La2CoGe (space group P21/m) | r2SCAN | energy above hull 161 meV/atom | cohesive energy 4.55 eV/atom | states at Fermi level 0.72 per eV per atom | unenhanced Sommerfeld coefficient 6.80 mJ/(mol K²) | density 6.55 g/cm³
Na4MgSi2Se6 (space group C2) | r2SCAN | isochoric heat capacity (50 K) 109 J/(mol K) | isochoric heat capacity (100 K) 209 J/(mol K) | isochoric heat capacity (200 K) 278 J/(mol K) | isochoric heat capacity (298 K) 300 J/(mol K) | isochoric heat capacity (600 K) 317 J/(mol K) | isochoric heat capacity (1000 K) 322 J/(mol K)
farringtonite-type MgCo2(PO4)2 | r²SCAN+U | isochoric heat capacity (50 K) 27 J/(mol K) | isochoric heat capacity (100 K) 86 J/(mol K) | isochoric heat capacity (200 K) 168 J/(mol K) | isochoric heat capacity (298 K) 216 J/(mol K) | isochoric heat capacity (600 K) 282 J/(mol K) | isochoric heat capacity (1000 K) 307 J/(mol K)
Nb3InB2 (space group P63/mmc) | r2SCAN | energy above hull 77 meV/atom | cohesive energy 6.22 eV/atom | states at Fermi level 0.37 per eV per atom | unenhanced Sommerfeld coefficient 5.28 mJ/(mol K²) | density 7.55 g/cm³
Y4GeS3 (space group R-3m) | r2SCAN | energy above hull 61 meV/atom | cohesive energy 5.63 eV/atom | states at Fermi level 0.26 per eV per atom | unenhanced Sommerfeld coefficient 4.96 mJ/(mol K²) | density 4.86 g/cm³
TaMoN2 (space group Cmc21) | PET-OMAD-S (machine-learned potential) | lowest optical phonon at the zone centre (negative if imaginary) 155.8 cm⁻¹ | mean linear thermal expansion coefficient at 300 K 5.686 10⁻⁶/K | mean Grüneisen parameter at 300 K 1.813 | heat capacity at constant pressure at 300 K 77.80 J/(mol K) | entropy at 298.15 K 72.20 J/(mol K)
Y3HfN4 (space group Cmmm) | r2SCAN | energy above hull 10 meV/atom | cohesive energy 6.70 eV/atom | states at Fermi level 0.14 per eV per atom | unenhanced Sommerfeld coefficient 2.72 mJ/(mol K²) | density 7.60 g/cm³ | formation energy with spin-orbit coupling -1.969 eV/atom
L12 TiIr3 (space group Pm-3m), at 2 GPa | PBEsol+DMFT | electronic heat capacity coefficient γ 6.892 mJ/(mol K²)
HfZr3Co4 (space group Pmmm) | PBEsol+DMFT | electronic heat capacity coefficient γ 34.080 mJ/(mol K²)
Co13Sn3 (space group Pm-3m) | PBEsol+DMFT | electronic heat capacity coefficient γ 345.0 mJ/(mol K²)
MgFePd2 (space group P4/mmm) | r2SCAN | energy above hull 65 meV/atom | cohesive energy 4.02 eV/atom | states at Fermi level 0.54 per eV per atom | unenhanced Sommerfeld coefficient 5.04 mJ/(mol K²) | density 8.16 g/cm³
TiV2B6 (space group P6/mmm) | r2SCAN | energy above hull 6 meV/atom | cohesive energy 6.57 eV/atom | states at Fermi level 0.32 per eV per atom | unenhanced Sommerfeld coefficient 6.75 mJ/(mol K²) | density 4.95 g/cm³
delta-NbN | PBEsol+DMFT | electronic heat capacity coefficient γ 2.420 mJ/(mol K²) [measured: NbN (phase not stated): Sommerfeld coefficient 2.6 mJ/(mol K²) (low-temperature specific heat)]
Ni3RuGa4 (space group P4/mmm) | r2SCAN | energy above hull 44 meV/atom | cohesive energy 4.31 eV/atom | states at Fermi level 0.37 per eV per atom | unenhanced Sommerfeld coefficient 7.04 mJ/(mol K²) | density 9.33 g/cm³
Fe4NiPt4 (space group I4/mmm) | r2SCAN | energy above hull 88 meV/atom | cohesive energy 5.35 eV/atom | states at Fermi level 0.78 per eV per atom | unenhanced Sommerfeld coefficient 16.47 mJ/(mol K²) | density 14.39 g/cm³ | formation energy with spin-orbit coupling -0.221 eV/atom
La2MgBi5 (space group Cmmm) | r²SCAN+rVV10 | energy above hull 74 meV/atom | cohesive energy 3.54 eV/atom | states at Fermi level 0.49 per eV per atom | unenhanced Sommerfeld coefficient 9.20 mJ/(mol K²) | density 9.30 g/cm³ | formation energy with spin-orbit coupling -0.664 eV/atom
Pd6AuSb (space group P-6m2) | r2SCAN | energy above hull 11 meV/atom | cohesive energy 4.07 eV/atom | states at Fermi level 0.48 per eV per atom | unenhanced Sommerfeld coefficient 9.04 mJ/(mol K²) | density 12.53 g/cm³ | formation energy with spin-orbit coupling -0.252 eV/atom
LaIrGaN (space group P4/nmm) | r2SCAN | energy above hull 36 meV/atom | cohesive energy 5.64 eV/atom | states at Fermi level 0.34 per eV per atom | unenhanced Sommerfeld coefficient 3.16 mJ/(mol K²) | density 9.85 g/cm³ | formation energy with spin-orbit coupling -0.971 eV/atom
amorphous Si0.62B0.28Ca0.1O0.57N0.79 | r²SCAN+rVV10 (remark: a learned potential made the glass) | vibrational entropy at 300 K 1.42 k_B per atom | zero-point energy 112 meV/atom
Pt2Pd (space group I4/mmm), (110) surface, 3.9 Å film | PBEsol+DMFT | electronic heat capacity coefficient γ 16.599 mJ/(mol K²)
Pd2NiGe4 (space group R-3m) | PBEsol+DMFT | electronic heat capacity coefficient γ 6.972 mJ/(mol K²)
LaPt3Sn (space group P4mm) | r2SCAN | energy above hull 45 meV/atom | cohesive energy 5.77 eV/atom | states at Fermi level 0.38 per eV per atom | unenhanced Sommerfeld coefficient 4.50 mJ/(mol K²) | density 13.06 g/cm³ | formation energy with spin-orbit coupling -0.885 eV/atom
CaLaTi2O6 (space group Pmn21) | r2SCAN | energy above hull 0.0 meV/atom | cohesive energy 6.75 eV/atom | states at Fermi level 0.27 per eV per atom | unenhanced Sommerfeld coefficient 6.4 mJ/(mol K²) | density 5.23 g/cm³
Zn2CoNi (space group C2/m) | PBEsol+DMFT | electronic heat capacity coefficient γ 25.404 mJ/(mol K²)
Nb2W2TiC5 (space group P3m1) | PBEsol+DMFT | electronic heat capacity coefficient γ 10.82 mJ/(mol K²)
Tl2PbCu(NO2)6 (space group Fmmm) | r2SCAN | isochoric heat capacity (50 K) 156 J/(mol K) | isochoric heat capacity (100 K) 268 J/(mol K) | isochoric heat capacity (200 K) 354 J/(mol K) | isochoric heat capacity (298 K) 396 J/(mol K) | isochoric heat capacity (600 K) 473 J/(mol K) | isochoric heat capacity (1000 K) 515 J/(mol K)
CeNi2Sn (space group Pmma) | r2SCAN | energy above hull 48 meV/atom | cohesive energy 4.60 eV/atom | states at Fermi level 1.31 per eV per atom | unenhanced Sommerfeld coefficient 12.32 mJ/(mol K²) | density 8.28 g/cm³ | formation energy with spin-orbit coupling -0.472 eV/atom
SrAgO2 (space group P4/mmm) | r2SCAN | lowest optical phonon at the zone centre (negative if imaginary) 98.84 cm⁻¹ | mean linear thermal expansion coefficient at 300 K 15.18 10⁻⁶/K | thermal expansion coefficient across the c axis at 300 K 9.107 10⁻⁶/K | thermal expansion coefficient along the c axis at 300 K 27.32 10⁻⁶/K | mean Grüneisen parameter at 300 K 1.758 | heat capacity at constant pressure at 300 K 91.36 J/(mol K)
GeVO4 (space group I41md) | r²SCAN+U | vibrational entropy (50 K) 1.8 J/(mol K) | vibrational entropy (100 K) 12.6 J/(mol K) | vibrational entropy (200 K) 48.6 J/(mol K) | vibrational entropy (298 K) 85.2 J/(mol K) | vibrational entropy (600 K) 170.4 J/(mol K) | vibrational entropy (1000 K) 242.4 J/(mol K)
Y3Ni4Ge2Si2 (space group Immm) | r2SCAN | energy above hull 47 meV/atom | cohesive energy 5.17 eV/atom | states at Fermi level 0.45 per eV per atom | unenhanced Sommerfeld coefficient 11.7 mJ/(mol K²) | density 6.54 g/cm³
Nb3S4 (space group P-3m1) | r²SCAN+rVV10 | energy above hull 54 meV/atom | cohesive energy 5.92 eV/atom | states at Fermi level 0.30 per eV per atom | unenhanced Sommerfeld coefficient 4.90 mJ/(mol K²) | density 5.64 g/cm³ [measured: Nb3S4 (P63/m): Sommerfeld coefficient 13.58 mJ/(mol K²)]
SrHfGeO5 (space group C2/c) | r2SCAN | vibrational entropy (50 K) 15.2 J/(mol K) | vibrational entropy (100 K) 49.6 J/(mol K) | vibrational entropy (200 K) 116.8 J/(mol K) | vibrational entropy (298 K) 172.8 J/(mol K) | vibrational entropy (600 K) 292.0 J/(mol K) | vibrational entropy (1000 K) 388.8 J/(mol K)